Simulation summary

Within r2SCAN meta-GGA, Cr3AlB4 in Pmmm (remark: the magnetic order is undecided) is found to have a magnetic moment per atom of 0.0 μB per atom.
Within r2SCAN meta-GGA, MgIrO4 in P21/c, No. 14 is found to have a magnetic moment per atom of 0.0 μB per atom.
Within r2SCAN meta-GGA, Y2Sc2C in P-3m1, No. 164 is found to have a magnetic moment per atom of 0.0 μB per atom.
Fe19Ge12 in C2, No. 5 was studied in r2SCAN meta-GGA, where its magnetic moment per atom equals 1.5 μB per atom.
Within r2SCAN+rVV10, Na2S5 in Pnma, No. 62 is found to have a magnetic moment per atom of 0.0 μB per atom.
Within r2SCAN meta-GGA, Hf5NbN6 in C2/m is found to have a magnetic moment per atom of 0.0 μB per atom.
W2NiC3 in R3m, No. 160 was studied in r2SCAN meta-GGA, where its magnetic moment per atom equals 0.0 μB per atom.
NdCuTe2 in P21/c, No. 14 was studied in r2SCAN+rVV10 (remark: 4f moments left out), where its magnetic moment per atom equals 0.0 μB per atom.